{"compound": "KAuSe", "space_group": "#63", "method": "BEEF-vdW", "calculated band gap [eV]": 1.8}
{"compound": "CuCrHfS₄", "space_group": "#74", "system": "T = 600 K", "method": "r²SCAN", "lattice thermal conductivity (a) [W/(m K)]": 3.4, "lattice thermal conductivity (b) [W/(m K)]": 3.6, "lattice thermal conductivity (c) [W/(m K)]": 2.8}